{"formula": "L12 FePt₃", "sg": "#221", "case": "-1.5% strain applied along the [110] axis", "xc": "DFT-PBEsol", "remark": "not the ground state", "minimum optical phonon frequency ω_min at the Γ point (imaginary modes negative) [cm⁻¹]": 106.7}
{"formula": "C₁₅H₇BBr₄F₂N₂", "sg": "#15", "xc": "r2SCAN+rVV10 shifted to the HSE06 gap", "theoretical offset of the absorption onset above the band gap [eV]": 0.00, "photon energy at which the direct absorption coefficient reaches 10 μm⁻¹ [eV]": 2.31, "α_dir(589 nm) [per μm]": 0.00, "ideal solar cell efficiency for a 0.5 μm thick absorber with direct absorption only [%]": 14.2}
{"formula": "Bi₂Sb₂S₂Te₃Se", "sg": "#8", "xc": "r2SCAN+D3(BJ)", "average distance from Te to its 3 nearest neighbors [Å]": 3.119, "average distance from Se to its 3 nearest neighbors [Å]": 2.853}
{"formula": "LaPd₅Au₂", "sg": "#139", "xc": "DFT-r2SCAN", "La 5d contribution to N(E_F) in states per eV per La atom": 0.28, "La 4f contribution to N(E_F) in states per eV per La atom": 0.023, "Pd 4d contribution to N(E_F) in states per eV per Pd atom": 0.11, "Au 5d contribution to N(E_F) in states per eV per Au atom": 0.11}
{"formula": "Zn2CdSe2Te", "sg": "Cmc21", "xc": "optB86b-vdW", "atomic volume [Å3/atom]": 26.7}
{"formula": "SnSb₄Te₇", "sg": "#11", "xc": "r2SCAN+rVV10", "theoretical smallest direct gap including spin–orbit coupling (SOC) [eV]": 0.34}
{"formula": "Sc4MgRu3", "sg": "P4/mmm", "xc": "DFT-r2SCAN", "NN Sc–Ru separation [Å]": 2.69, "minimum Mg–Mg interatomic distance [Å]": 3.23}
{"formula": "La12ZnAl3", "sg": "P4/mmm", "xc": "DFT-r2SCAN", "DOS(E_F) [per eV per atom]": 1.24}
{"formula": "(010) AuTe₂Cl surface", "sg": "#8", "case": "film 8.0 angstroms in thickness", "xc": "DFT-PBEsol", "theoretical energy band gap [eV]": 0.17}
{"formula": "KLiNp₂Br₈", "sg": "#2", "xc": "r2SCAN+U", "magnitude of the Li quadrupole coupling constant [MHz]": 0.109, "Li NQR frequency ν_NQR (highest line) [MHz]": 0.055}
{"formula": "SrPt₄Si₄", "sg": "#97", "xc": "DFT-r2SCAN", "bare conduction-electron plasma energy E_p [eV]": 2.55, "unscreened plasma energy (minimum over polarisation directions) [eV]": 2.49, "lowest plasmon excitation energy [eV]": 17.62, "solar energy absorption of an opaque layer [%]": 58, "visible transmittance T_vis at a film thickness of 10 nm [%]": 32, "spectral width of the indefinite-permittivity range [eV]": 0.00}
{"formula": "Pd8Zn2Se", "sg": "Immm", "xc": "DFT-r2SCAN", "main component V_zz of the EFG tensor at Zn [×10²¹ V/m²]": -0.86, "Zn quadrupolar asymmetry parameter η_Q": 0.44, "magnitude of the Zn quadrupole coupling constant [MHz]": 2.55, "Zn NQR frequency ν_NQR (highest line) [MHz]": 0.738, "main component V_zz of the EFG tensor at Se [×10²¹ V/m²]": -5.38, "Se quadrupolar asymmetry parameter η_Q": 0.91}
{"formula": "CsCmPo2", "sg": "R-3m", "xc": "r2SCAN+rVV10", "theoretical fundamental gap including spin–orbit effects [eV]": 0.80}
{"formula": "Cu₃TeS₃Cl", "sg": "#160", "xc": "DFT-r2SCAN", "magnitude of the Cl quadrupole coupling constant [MHz]": 15.7, "Cl NQR frequency ν_NQR (highest line) [MHz]": 7.84}
{"formula": "Rb₂NaWF₆", "sg": "#225", "xc": "r2SCAN+U", "Curie–Weiss temperature [K]": -1.2}
{"formula": "Hf₄CoZn₃", "sg": "#123", "xc": "DFT-r2SCAN", "N(E_F) including spin-orbit coupling [per eV per atom]": 0.66, "cohesive energy including spin-orbit coupling [eV atom⁻¹]": 4.41}
{"formula": "ZrPtAl2", "sg": "Pnma", "xc": "DFT-r2SCAN", "Zr 4d contribution to N(E_F) in states per eV per Zr atom": 0.34, "Pt 5d contribution to N(E_F) in states per eV per Pt atom": 0.058, "Al 3p contribution to N(E_F) in states per eV per Al atom": 0.059}
{"formula": "Y3NbO7", "sg": "C2221", "xc": "DFT-r2SCAN", "average electron effective mass [m0]": 1.60}
{"formula": "Y₆ScZn₂", "sg": "#12", "xc": "DFT-r2SCAN", "interstitial electron count per f.u.": 0.35}
{"formula": "Y₁₁Mg₉Ni₄", "sg": "#65", "xc": "DFT-r2SCAN", "atomic volume [Å3/atom]": 24.5}
{"formula": "ordered Mg₀.₁₂₅Zn₀.₈₇₅O", "sg": "#8", "case": "N(O) defect, Wyckoff position 2a (0.28, 0, 0.67)", "xc": "r2SCAN with HSE06 band edges", "free-to-bound emission linewidth at 300 K (hole capture in charge state -1) [eV]": 0.40}
{"formula": "Re₂O₄Cl₅", "sg": "#2", "xc": "DFT-HSE06", "theoretical energy band gap [eV]": 2.27}
{"formula": "Na₂LiNpCl₈", "sg": "#10", "xc": "r2SCAN+rVV10 shifted to the HSE06 gap", "theoretical offset of the absorption onset above the band gap [eV]": 0.08, "photon energy at which the direct absorption coefficient reaches 10 μm⁻¹ [eV]": 1.57, "α_dir(589 nm) [per μm]": 6.2, "ideal solar cell efficiency for a 0.5 μm thick absorber with direct absorption only [%]": 30.0}
{"formula": "Zr₂V₃Ir", "sg": "#194", "xc": "DFT-r2SCAN", "atomic volume [Å3/atom]": 16.5}
{"formula": "Zr2AuGa3", "sg": "Cm", "xc": "DFT-r2SCAN", "number of 4d electrons per zirconium atom in filled states": 3.1, "normalized first moment of the occupied Zr 4d projected density of states about E_F [eV]": -2.00, "number of 5d electrons per gold atom in filled states": 9.5, "normalized first moment of the occupied Au 5d projected density of states about E_F [eV]": -5.60, "number of 4s electrons per gallium atom in filled states": 1.0, "normalized first moment of the occupied Ga 4s projected density of states about E_F [eV]": -7.30}
{"formula": "Co₂CuPtNi₃", "sg": "#2", "xc": "DFT-PBEsol", "enthalpy of formation [eV atom⁻¹]": 0.00}
{"formula": "Pd2NiSn", "sg": "P4/mmm", "xc": "SevenNet-l3i5 (machine-learned potential)", "minimum optical phonon frequency ω_min at the Γ point (imaginary modes negative) [cm⁻¹]": 96.04}
{"formula": "(20-1) Nb₃Si₅As surface", "sg": "#5", "xc": "DFT-r2SCAN", "remark": "on (20−1), next to Nb and Si", "r2SCAN E_act for H₂_ads dissociation [eV]": 0.37, "transition-state energy E_TS for dissociative adsorption of H₂ (r²SCAN) [eV]": -0.15, "final-state energy for H₂ dissociation onto adjacent sites (r2SCAN) [eV]": -0.31}
{"formula": "Mn₃FeC", "sg": "#221", "xc": "DFT-r2SCAN", "theoretical energy band gap [eV]": 0.00}
{"formula": "YPt₂Sn", "sg": "#11", "xc": "DFT-r2SCAN", "imaginary part of the interband dielectric function at 3 eV": 11, "imaginary part of the interband dielectric function at 5 eV": 7.3}
{"formula": "Mo₄GaGeC₂", "sg": "#187", "xc": "DFT-r2SCAN", "imaginary part of the interband dielectric function at 3 eV": 15, "imaginary part of the interband dielectric function at 5 eV": 10}
{"formula": "YGaTeO₆", "sg": "#163", "xc": "DFT-r2SCAN", "energy above the convex hull [meV per atom]": 0.0, "E_coh per atom [eV atom⁻¹]": 5.17, "crystal density [g/cm³]": 5.76, "SOC-corrected formation energy [eV atom⁻¹]": -2.238}